Calculated properties

With GGA-PBE, we obtain for Co3AlFe2 (P-3m1) a volume of the unit cell (6 atoms) of 69.40 Å³ and a volume per atom of 11.57 Å³.
With r²SCAN, we obtain for FeIrCuZn (I-4m2) a volume of the unit cell (Z = 2) of 103.8 Å³.
Calculations on RbLiSiF6 (P312) with r²SCAN yield a volume of the unit cell of 131.0 Å³ and a number of formula units Z of 1.
With HSE, we obtain for LaHf3 (P-6m2) a volume of the unit cell of 101.9 Å³, a number of formula units Z of 1 and a volume per atom of 25.47 Å³.
With HSE06+D3(BJ), we obtain for Hf2Zr2S5Te3 (Pm) a volume of the unit cell of 290.9 Å³, a number of formula units Z of 1 and a volume per atom of 24.24 Å³.
Calculations on CrP2 (P63/mmc) with SOGGA11 yield a volume of the unit cell (6 atoms) of 88.50 Å³.
With MACE-MPA-0 (machine-learned potential), we obtain for CdZnS2 (P3m1) a volume of the unit cell of 92.53 Å³ and a number of formula units Z of 1.
Calculations on CaFe2Si2O8 (P-3c1) with PBE+U yield a volume of the unit cell (Z = 2) of 366.3 Å³ and a volume per atom of 14.09 Å³.
With r2SCAN+rVV10, we obtain for BeZr6I12 (R-3) a volume of the unit cell (hexagonal axes, Z = 3) of 1868 Å³.
With r²SCAN, we obtain for Ba2PdPt2 (Immm) a volume of the unit cell (Z = 2) of 252.2 Å³ and a volume per atom of 25.22 Å³.
With MACE-MPA-0 (machine-learned potential), we obtain for KLuO2 (P63/mmc) a volume of the unit cell (Z = 2) of 124.1 Å³.
With PET-OMAD-S (machine-learned potential), we obtain for YPd6Sb (P4/mmm) a volume of the unit cell of 129.8 Å³ and a number of formula units Z of 1.